[r²SCAN+D3(BJ)] AgCl5Li4 (No. 160): me* = 0.81 m0
[r²SCAN+rVV10] C12H9F3N2Si (P-1): me* = 3.30 m0
[r²SCAN+rVV10] Ge3SiC4 (P-6m2): me* = 0.37 m0
[r²SCAN] Al3Ga3N7Sc (No. 8): me* = 0.28 m0
[r²SCAN+rVV10] HgSe4Zn3 (No. 31): me* = 0.11 m0
[r²SCAN] Mg2Pd3O8 (C2/m): me* = 1.30 m0
[r²SCAN+rVV10] PaPm2Rb2S6 (No. 12): me* = 1.30 m0
[r²SCAN+rVV10] C14H18Cl4 (No. 14): me* = 3.60 m0
[r²SCAN+U] BaBi2CoO10P2 (No. 14): me* = 1.60 m0
[r²SCAN+rVV10] CoK5O2Se (No. 123): me* = 0.93 m0
[r²SCAN] CaO6Pb2U (No. 14): me* = 27.00 m0
[r²SCAN] K2MgO2 (No. 72): me* = 0.41 m0
[HSE12] AlCuSe4Si (No. 82): me* = 0.27 m0
[r²SCAN+U] FeMn3O16P4 (No. 6): me* = 2.30 m0
[r²SCAN+rVV10] C7H8Cl3N (P21/c): me* = 8.30 m0
[r²SCAN+D4] C2HCl5 (No. 62), external pressure of 0.5 GPa: me* = 1.86 m0